| crystal | space group | case | functional | remark | ρ_ph(300 K) in the ab plane [micro-ohm cm] | phonon contribution to the c-axis resistivity at 300 K [micro-ohm cm] | electron-phonon mass enhancement parameter λ | mean free path of electrons at 300 K [nm] |
|---|---|---|---|---|---|---|---|---|
| Hf3NbN4 | P-6m2 | - | DFT-r2SCAN | - | 143.5 | 25.48 | 0.815 | 3.253 |
| tetragonal BaAgGa6 | P4/mmm | - | DFT-PBEsol | - | 18.83 | 45.59 | 0.489 | 7.798 |
| hexagonal MgAl5 | P-62m | - | DFT-PBEsol | - | 4.508 | 4.059 | 0.519 | 14.19 |
| PdB | P4/nmm | - | DFT-PBEsol | - | 9.983 | 16.35 | 0.460 | 11.00 |
| tetragonal TiV5Sb2 | P-4m2 | - | DFT-PBEsol | doubtful | 149.1 | 120.2 | 0.996 | 1.254 |
| rhombohedral Ta4Mo3 | R-3m | on the lattice of V4Mo3 | DFT-r2SCAN | - | 4.012 | 4.132 | 0.248 | 18.85 |
| tetragonal Ba2Al7Sn | P-4m2 | on the lattice of Ba2Al7Ge | DFT-PBEsol | - | 13.07 | 84.81 | 0.291 | 12.16 |
| hexagonal Y2Ni2Te | P-6m2 | - | DFT-r2SCAN | - | 63.27 | 425.8 | 0.552 | 2.093 |
| hexagonal TiPtIn | P6_3/mmc | - | DFT-r2SCAN | - | 51.82 | 16.13 | 0.554 | 4.026 |
| anti-CdI2-type dititanium oxide | P-3m1 | - | DFT-PBEsol | - | 33.19 | 13.96 | 0.269 | 7.139 |
| Zr3HfAl8 | P3m1 | - | DFT-r2SCAN | doubtful | 39.15 | 31.73 | 0.138 | 12.89 |
| MoRu2Ni | P-6m2 | at 3 GPa | DFT-r2SCAN | - | 25.07 | 34.34 | 0.852 | 2.427 |